Calculated properties

Q: What does HSE06 with spin–orbit coupling give for trigonal Zn2SrN2 (P-3m1)?
A: The conductivity-to-relaxation-time ratio (undoped, a direction, 900 K) is 0.00022 ×10¹⁸ per Ω m s and the intrinsic electrical conductivity in the c direction divided by the relaxation time at 900 K is 0.00020 ×10¹⁸ per Ω m s.

Task: estimate the r2SCAN+rVV10 result for the (20-25) surface of Mg2Ni3Si (R-3m) (no spin).
Answer: surface energy per unit area 2.2 J m⁻²

Q: What does HSE06 with spin–orbit coupling give for electrons in SrCuSF (P4/nmm)?
A: The Seebeck coefficient S at T = 900 K and doping concentration 1e+18 cm⁻³ is -505 μV/K, the Seebeck coefficient S at T = 900 K and doping concentration 1e+19 cm⁻³ is -309 μV/K and the Seebeck coefficient S at T = 900 K and doping concentration 1e+20 cm⁻³ is -134 μV/K.

Q: What does r2SCAN give for cubic Ni4ScLa (F-43m)?
A: The La-5d N(EF) per eV per La atom is 0.24, the La-4f N(EF) per eV per La atom is 0.051, the Sc-3d N(EF) per eV per Sc atom is 0.34 and the Ni-3d N(EF) per eV per Ni atom is 0.29.